Calculated properties

Calculations on Zr₂Ti₃C₄N (Immm, #71) with SCAN+rVV10 (remark: doubtful: it includes the strain energy of another functional's geometry) yield a formation energy referenced to the Immm phases of Ti₅C₄N and Zr₅C₄N of 74.47 meV/atom.